Compound, Space group, System, Functional, γel [mJ/(mol K²)]
CrGa, Fd-3m, constrained to the CrAl lattice, PBEsol+DMFT, 3.022